Task: estimate the Boltzmann equation in PET-MAD, on a structure that the potential relaxed and DFT didn't result for GaPON2 (Cc) (temperature: 300).
Answer: average κL at 300 K (MLIP, BTE) 19.40 W m⁻¹ K⁻¹, lattice contribution to the thermal conductivity at 300 K, maximum over all directions (Boltzmann transport, machine-learnt potential) 22.14 W m⁻¹ K⁻¹, lowest principal lattice thermal conductivity (LTC) at 300 K from a phonon BTE calculation with a machine learning potential (MLP) 17.15 W m⁻¹ K⁻¹, lattice thermal conductivity anisotropy ratio κ_max/κ_min at 300 K (BTE, machine-learned potential) 1.29, mean phonon thermal conductivity κph at 300 K for isotopically pure material (Boltzmann transport, machine-learned force field) 19.54 W m⁻¹ K⁻¹ and mode-averaged relative phonon linewidth ⟨Γ/ω⟩ (MLFF + BTE, 300 K) 0.94 %

Task: estimate the Boltzmann equation in PET-MAD, on a structure that the potential relaxed and DFT didn't result for B-Ta2O5 (temperature: 300).
Answer: average κL at 300 K (MLIP, BTE) 7.24 W m⁻¹ K⁻¹, lattice contribution to the thermal conductivity at 300 K, maximum over all directions (Boltzmann transport, machine-learnt potential) 9.66 W m⁻¹ K⁻¹, lowest principal lattice thermal conductivity (LTC) at 300 K from a phonon BTE calculation with a machine learning potential (MLP) 4.96 W m⁻¹ K⁻¹, lattice thermal conductivity anisotropy ratio κ_max/κ_min at 300 K (BTE, machine-learned potential) 1.94, mean phonon thermal conductivity κph at 300 K for isotopically pure material (Boltzmann transport, machine-learned force field) 7.24 W m⁻¹ K⁻¹ and mode-averaged relative phonon linewidth ⟨Γ/ω⟩ (MLFF + BTE, 300 K) 2.00 %
Experimentally, Ta2O5 (phase not stated) has a thermal conductivity of 0.12 W/(m K) (cross-plane, 0.5-2.0 um sputtered film on silicon).

Task: estimate the Boltzmann equation in PET-MAD, on a structure that the potential relaxed and DFT didn't result for ZnGa2GeN4 (Pmn21) (temperature: 300).
Answer: average κL at 300 K (MLIP, BTE) 93.04 W m⁻¹ K⁻¹, lattice contribution to the thermal conductivity at 300 K, maximum over all directions (Boltzmann transport, machine-learnt potential) 96.22 W m⁻¹ K⁻¹, lowest principal lattice thermal conductivity (LTC) at 300 K from a phonon BTE calculation with a machine learning potential (MLP) 90.75 W m⁻¹ K⁻¹, lattice thermal conductivity anisotropy ratio κ_max/κ_min at 300 K (BTE, machine-learned potential) 1.06, mean phonon thermal conductivity κph at 300 K for isotopically pure material (Boltzmann transport, machine-learned force field) 101.95 W m⁻¹ K⁻¹ and mode-averaged relative phonon linewidth ⟨Γ/ω⟩ (MLFF + BTE, 300 K) 0.45 %

Task: estimate the Boltzmann equation in PET-MAD, on a structure that the potential relaxed and DFT didn't result for AlSbO3 (R-3) (temperature: 300).
Answer: average κL at 300 K (MLIP, BTE) 22.75 W m⁻¹ K⁻¹, mean phonon thermal conductivity κph at 300 K for isotopically pure material (Boltzmann transport, machine-learned force field) 22.88 W m⁻¹ K⁻¹, mode-averaged relative phonon linewidth ⟨Γ/ω⟩ (MLFF + BTE, 300 K) 1.10 %, κC/(κP + κC) at 300 K (phonon BTE, ML potential) 2.00 %, 4ph share of the total scattering rate of heat-carrying phonons at 300 K (phonon BTE with an ML potential) 2.0 % and thermal-conductivity-weighted median phonon mean free path at 300 K from the BTE with a machine-learning interatomic potential 152.7 nm

Q: What does Boltzmann equation in PET-MAD, on a structure that the potential relaxed and DFT didn't give for scandium vanadium oxide (ScVO4) (I41/amd) (temperature: 300)?
A: The average κL at 300 K (MLIP, BTE) is 4.19 W m⁻¹ K⁻¹, the lattice contribution to the thermal conductivity at 300 K, maximum over all directions (Boltzmann transport, machine-learnt potential) is 4.54 W m⁻¹ K⁻¹, the lowest principal lattice thermal conductivity (LTC) at 300 K from a phonon BTE calculation with a machine learning potential (MLP) is 4.01 W m⁻¹ K⁻¹, the lattice thermal conductivity anisotropy ratio κ_max/κ_min at 300 K (BTE, machine-learned potential) is 1.13, the mean phonon thermal conductivity κph at 300 K for isotopically pure material (Boltzmann transport, machine-learned force field) is 4.19 W m⁻¹ K⁻¹ and the mode-averaged relative phonon linewidth ⟨Γ/ω⟩ (MLFF + BTE, 300 K) is 3.51 %.

Q: What does Boltzmann equation in PET-OMat, on a structure that the potential relaxed and DFT didn't give for FeAl2(PO4)3 (P-1) (temperature: 300) (remark: without scattering by spins)?
A: The average κL at 300 K (MLIP, BTE) is 5.03 W m⁻¹ K⁻¹, the lattice contribution to the thermal conductivity at 300 K, maximum over all directions (Boltzmann transport, machine-learnt potential) is 6.18 W m⁻¹ K⁻¹, the lowest principal lattice thermal conductivity (LTC) at 300 K from a phonon BTE calculation with a machine learning potential (MLP) is 3.83 W m⁻¹ K⁻¹, the lattice thermal conductivity anisotropy ratio κ_max/κ_min at 300 K (BTE, machine-learned potential) is 1.61, the mean phonon thermal conductivity κph at 300 K for isotopically pure material (Boltzmann transport, machine-learned force field) is 5.03 W m⁻¹ K⁻¹ and the MLIP lattice thermal conductivity in the a direction at 300 K from the phonon BTE is 5.48 W m⁻¹ K⁻¹.

Q: What does Boltzmann equation in PET-MAD, on a structure that the potential relaxed and DFT didn't give for Cu2GeO4 (I41/amd) (temperature: 300)?
A: The average κL at 300 K (MLIP, BTE) is 13.83 W m⁻¹ K⁻¹, the lattice contribution to the thermal conductivity at 300 K, maximum over all directions (Boltzmann transport, machine-learnt potential) is 18.56 W m⁻¹ K⁻¹, the lowest principal lattice thermal conductivity (LTC) at 300 K from a phonon BTE calculation with a machine learning potential (MLP) is 4.38 W m⁻¹ K⁻¹, the lattice thermal conductivity anisotropy ratio κ_max/κ_min at 300 K (BTE, machine-learned potential) is 4.24, the mean phonon thermal conductivity κph at 300 K for isotopically pure material (Boltzmann transport, machine-learned force field) is 14.05 W m⁻¹ K⁻¹ and the mode-averaged relative phonon linewidth ⟨Γ/ω⟩ (MLFF + BTE, 300 K) is 1.32 %.

Task: estimate the Boltzmann equation in PET-MAD, on a structure that the potential relaxed and DFT didn't result for Li2Zn2Al2AsP3 (P-4m2) (temperature: 300).
Answer: average κL at 300 K (MLIP, BTE) 9.35 W m⁻¹ K⁻¹, lattice contribution to the thermal conductivity at 300 K, maximum over all directions (Boltzmann transport, machine-learnt potential) 10.99 W m⁻¹ K⁻¹, lowest principal lattice thermal conductivity (LTC) at 300 K from a phonon BTE calculation with a machine learning potential (MLP) 6.08 W m⁻¹ K⁻¹, lattice thermal conductivity anisotropy ratio κ_max/κ_min at 300 K (BTE, machine-learned potential) 1.81, mean phonon thermal conductivity κph at 300 K for isotopically pure material (Boltzmann transport, machine-learned force field) 9.59 W m⁻¹ K⁻¹ and mode-averaged relative phonon linewidth ⟨Γ/ω⟩ (MLFF + BTE, 300 K) 1.04 %